Computed values

r2SCAN meta-GGA gives Co2HfSi2 (space group I4/mmm) a unit cell volume of 130.7 Å³ and a number of formula units Z of 2. DFT (PBE) predicts that tetragonal CO2 (space group P4_2/mnm, no. 136) has a volume of the unit cell (6 atoms) of 61.68 Å³. DFT (PBEsol) predicts that trigonal SnTc2Ti3 (space group P-3m1, no. 164) has a volume of the unit cell (6 atoms) of 93.72 Å³. rVV10 predicts that AgN2Te (space group P-1) has a unit cell volume (8 atoms) of 208.3 Å³ and a volume per atom of 26.04 Å³. PET-OMat-S (machine-learned potential) predicts that rhombohedral Cd3MgSSe3 (space group R3m, no. 160) has a unit-cell volume (hexagonal axes) of 676.5 Å³ and a number of atoms in the cell of 24. PET-OMat-S (machine-learned potential) gives tetragonal AgPdZr4 (space group P4/mmm, no. 123) a volume of the conventional unit cell (6 atoms) of 125.4 Å³. r2SCAN meta-GGA predicts that Ti4Ru5Al (space group P4/mmm) has a unit cell volume of 142.4 Å³, a number of formula units Z of 1 and a volume per atom of 14.24 Å³. SevenNet-0 (machine-learned potential) predicts that Zr3SnO8 (space group I-42m) has a cell volume V of 284.6 Å³ and a number of formula units Z of 2. r2SCAN meta-GGA gives orthorhombic AsCV3 (space group Cmcm, no. 63) a unit cell volume of 239.6 Å³ and a number of formula units Z of 4. HSE06 hybrid DFT gives scheelite-type PbWO4 (space group I41/a) a unit cell volume of 366.5 Å³ and a number of atoms in the cell of 24. r2SCAN meta-GGA gives MgInAlS4 (space group I-4) a unit cell volume (14 atoms) of 337.7 Å³ and a volume per atom of 24.12 Å³. r2SCAN meta-GGA gives trigonal CdPbSnTe3 (space group P3m1, no. 156) a cell volume V of 190.3 Å³ and a number of atoms in the cell of 6. MACE-MPA-0 (machine-learned potential) gives orthorhombic Ba3Hf2O9Zr (space group Cmmm, no. 65) a volume of the unit cell (Z = 2) of 451.6 Å³. PET-MAD-S 1.6 (machine-learned potential) gives rhombohedral Ag3CuIn4Te8 (space group R3m, no. 160) a cell volume V (hexagonal axes, Z = 3) of 1582 Å³ and a volume per atom of 32.97 Å³. DFT (PBEsol) predicts that trigonal CdMg16P16Sr7 (space group P-3m1, no. 164) has a unit cell volume (40 atoms) of 896.4 Å³. vdW-DF3-opt2 gives Ti4SiGe3Te4 (space group I-42m) (remark: doubtful: it relaxed to a cell whose proportions differ from the given one's by over 8%) a volume of the conventional unit cell of 488.2 Å³ and a number of formula units Z of 2.